orthorhombic YAlGeO$_{5}$ (Pbam) by r2SCAN with independent particles and HSE06's gap, at long wavelengths → static birefringence Δn (IPA) 0.022